Crystal, Symmetry, Functional, Result
TbSF, P4/nmm, SevenNet-0 (machine-learned potential), volume of the unit cell 99.55 Å³; number of atoms in the cell 6; volume per atom 16.59 Å³
orthorhombic ordered ZnTe₀.₈S₀.₂, Imm2, HSE06, unit cell volume 541.0 Å³; number of atoms in the cell 20
MnFeF6, P-1, r²SCAN, unit-cell volume 98.48 Å³; number of formula units Z 1
BaHf3O6, P4/mmm, SevenNet-0 (machine-learned potential), volume of the unit cell (10 atoms) 140.8 Å³
trigonal TaGaCGe, P3m1, MACE-MPA-0 (machine-learned potential), conventional cell volume 134.6 Å³; number of formula units Z 2
rhombohedral NbLiBr₆, R-3, PBEsol, "unit cell volume (hexagonal axes, 24 atoms) 650.0 Å³"
MgPdH6, Fm-3m, r²SCAN, conventional cell volume (Z = 4) 348.2 Å³
MgVI6, R-3m, r2SCAN+U+rVV10, "volume of the unit cell (hexagonal axes, Z = 3) 1232 Å³"